Computed values

Calculations on tetragonal Ag3Sc2Y (space group No. 123) with r2SCAN yield a field gradient Vzz (Y) of -3.16 ×10²¹ V/m², a field gradient's asymmetry (Y) of 0.00, a field gradient Vzz (Sc) of 0.65 ×10²¹ V/m², a field gradient's asymmetry (Sc) of 0.00, a quadrupole coupling size (Sc) of 3.48 MHz and a highest NQR line (Sc) of 0.745 MHz.